CoIr₂ (Cmcm) by r2SCAN -> 44 component of the elastic stiffness tensor in Voigt notation 223 GPa, 55 component of the elastic stiffness tensor in Voigt notation 201 GPa, 66 component of the elastic stiffness tensor in Voigt notation 216 GPa